Simulation summary

CuAgCd2Ga2Se6 (P1) by HSE06 hybrid DFT → unit cell volume 304.7 Å³, number of formula units Z 1, volume per atom 25.39 Å³
CsTlNiBr6 (P312) by r2SCAN+U+rVV10 → volume of the conventional unit cell (9 atoms) 329.1 Å³
HfN (P6_3/mmc) by DFT (PBEsol) → unit cell volume 45.84 Å³, number of formula units Z 2
PbMg8Zn3Te12 (P1) by r2SCAN+rVV10 → unit cell volume (Z = 1) 790.8 Å³
K3Y3AgMg4GaSe3S9 (P3) by r2SCAN meta-GGA → cell volume V 601.7 Å³, number of atoms in the cell 24
Al3InN4 (Pmmm) by revPBE → conventional cell volume (8 atoms) 78.55 Å³
W2NiAl5 (P4/mmm) by DFT (PBE) → unit-cell volume (8 atoms) 116.8 Å³, volume per atom 14.60 Å³
4H-ZnS (P63mc) by DFT (PBEsol) → unit cell volume 153.9 Å³, number of atoms in the cell 8
TiPdCuIn (F-43m) by HSE06 hybrid DFT → cell volume V (16 atoms) 251.9 Å³
InGaN2 (P3m1) by revTPSS → unit cell volume 54.61 Å³, number of formula units Z 1
Ti4PbSiN2 (P-6m2) by r2SCAN+SOC → conventional cell volume 109.5 Å³, number of formula units Z 1
LaRhZn (Pnma) by DFT (PBE) → cell volume V 251.2 Å³, number of formula units Z 4
Ti2MoCd (P4/mmm) by r2SCAN+rVV10 → unit-cell volume 68.16 Å³, number of formula units Z 1
Ru2CrSi (P4/mmm) by r2SCAN meta-GGA → cell volume V (4 atoms) 51.16 Å³
MnRu4Ga3 (I4/mmm) by r2SCAN meta-GGA → cell volume (Z = 2) 213.9 Å³, volume per atom 13.37 Å³
Co3PtMn4 (Im-3m) by DFT (PBEsol) → unit cell volume (16 atoms) 193.2 Å³
CuAlBr2Cl2 (C2) by r2SCAN+D4 → unit cell volume 315.1 Å³, number of formula units Z 2
RbDy2CuSe4 (Cmcm) by r2SCAN meta-GGA → unit cell volume (32 atoms) 839.0 Å³
MgZnO2 (C2/m) by DFT (PBEsol) → unit cell volume 152.7 Å³, number of formula units Z 4
La2Y2BiSb (Imma) by SevenNet-l3i5 (machine-learned potential) → unit cell volume (24 atoms) 761.8 Å³
CsKPa2Se6 (R32) by r2SCAN+rVV10 → volume of the unit cell (hexagonal axes) 973.8 Å³, number of formula units Z 3
AcNbO4 (I4_1/a) by r2SCAN meta-GGA → volume of the unit cell (Z = 4) 367.2 Å³
chalcopyrite ZnSnP2 (I-42d) by r2SCAN+rVV10 → unit-cell volume (16 atoms) 357.8 Å³, volume per atom 22.36 Å³
SrNiRuGe2 (F222) by MACE-MPA-0 (machine-learned potential) → volume of the unit cell (20 atoms) 380.4 Å³